When Nb₂Hf₃C₅ (R3̄m) is calculated with PBEsol, the unit cell volume (hexagonal axes, Z = 3) is 350.9 Å³.